Calculated properties

We ran r2SCAN on Ca5 Ga5 Sn1 (P-6m2, #187) and found that its number of 5p electrons per tin atom in filled states is 4.2 and its centre of gravity of the occupied Sn 5p states with respect to the Fermi energy is -1.56 eV.